Computed values

Compound  Space group  Functional  Heat of formation [eV/atom]
cubic InPdNiHf  F-43m  r2SCAN meta-GGA  -0.55
orthorhombic InAu2Ni2  Imma  r2SCAN meta-GGA  -0.05